{"compound": "SnPd", "space_group": "P63/mmc", "method": "SOGGA", "volume of the conventional unit cell [Å³]": 78.06, "number of atoms in the cell": 4, "volume per atom [Å³]": 19.51}